DFT results

crystal	method	SFE slope dγ_SF/dc [mJ/m² per at.%]	SFE of the pure metal [mJ/m²]	solute misfit volume [Å^3]
antimony in copper	r2SCAN	-8.07	51.1	11.6
titanium in ruthenium	r2SCAN	-21.322	702.062	1.793